Formula  Space group  Theory  Result
Mg7Ag  I4/mmm  r²SCAN  E above hull 48 meV per atom; cohesive energy 1.88 eV atom⁻¹; DOS(EF) 0.39 per eV per atom; bare linear specific-heat coefficient γb 7.44 mJ/(mol K²); ρ 2.71 g/cm^3
La-Au-Zn compound LaAu3Zn2  Cmcm, orthorhombic  r²SCAN  E above hull 33 meV per atom; cohesive energy 3.44 eV atom⁻¹; DOS(EF) 0.37 per eV per atom; bare linear specific-heat coefficient γb 5.28 mJ/(mol K²); ρ 11.77 g/cm^3; DFT+SOC formation energy -0.603 eV atom⁻¹
Mg3Pt2In  Cmmm  r²SCAN  E above hull 117 meV per atom; cohesive energy 3.76 eV atom⁻¹; DOS(EF) 0.30 per eV per atom; bare linear specific-heat coefficient γb 4.26 mJ/(mol K²); ρ 9.24 g/cm^3; DFT+SOC formation energy -0.587 eV atom⁻¹
Ba6Ga5  Immm  r²SCAN  E above hull 112 meV per atom; cohesive energy 2.74 eV atom⁻¹; DOS(EF) 0.39 per eV per atom; bare linear specific-heat coefficient γb 10.1 mJ/(mol K²); ρ 4.75 g/cm^3